r²SCAN run on monoclinic scandium hafnium titanium nitride ScHf₂TiN₅ [Cm] finished: wavenumber of the strongest IR band = 287 cm-1, integrated molar absorption coefficient of the strongest IR line = 7179 km/mol per formula unit, volume-normalized sum of all IR mode intensities = 197.75 km/mol per Å³, fraction of the total IR intensity in the strongest line = 33 %, highest Γ-point phonon frequency without LO–TO splitting = 752 cm-1
r²SCAN run on rhombohedral calcium titanium tin oxide Ca₂TiSnO₆ [R3] finished: computed minimum direct energy gap = 3.77 eV
PBEsol run on hexagonal protactinium cobalt boride PaCo₃B₂ [P6/mmm] finished: formation energy = -0.60 eV atom⁻¹
HSE06 run on rhombohedral F₂LuSe₂Y [R3̄m], (112̄0) surface, 8.1-Å-thick slab finished: computed direct band gap = 3.403 eV
PBE0 run on cubic ordered AlSb₀.₂₅As₀.₇₅ [P4̄3m] finished: computed band-gap energy = 2.05 eV
r2SCAN+rVV10 run on monoclinic ordered K₀.₅Na₀.₅AsH₂ [C2] finished: crystal density = 2.46 g/cm^3, energy relative to competing phases = 33 meV atom⁻¹, cohesion energy = 2.43 eV atom⁻¹
PET-OMat-S+D3(BJ) (machine-learned potential) run on Bi₂Se₂Te, two-dimensional structure, two monolayers in the same orientation, selenium above bismuth finished: bilayer E_bind per unit area = 0.323 J m-2
PBE+U run on Ba2CoSbO6 [C2/c] finished: crystal density = 6.65 g/cm^3